DFT results

We ran strained cells' stresses (r2SCAN+rVV10) on In2Zn3Te6 (No. 5) (temperature: 900, bands: hse06, carriers: electrons, doping: 19) and found that its longitudinal modulus, as AMSET was given it is 64 GPa.